Simulation summary

r2SCAN gives Cu3AgCd2I8 (#5) a cell volume (Z = 2) of 964.7 Å³ and a volume per atom of 34.45 Å³. r2SCAN gives LaCoGe (#109) a unit cell volume of 262.2 Å³ and a number of atoms in the cell of 12. HSE06+D3(BJ) gives PoSe2 (#12) a conventional cell volume (Z = 2) of 162.2 Å³. PBEsol predicts that MgZr3O (Cmcm) has a volume of the conventional unit cell (20 atoms) of 361.0 Å³. HSE06 gives Sc3Zn4Sn2 (#189) a unit cell volume (9 atoms) of 173.4 Å³ and a volume per atom of 19.27 Å³. r2SCAN gives MgGa (Cmcm) a unit cell volume of 157.1 Å³ and a number of atoms in the cell of 8. PW91 predicts that Al3SbAs2 (#119) has a cell volume of 306.5 Å³ and a number of formula units Z of 2. HSE06 gives Sc4PAs3 (#65) a cell volume of 320.0 Å³ and a number of formula units Z of 2.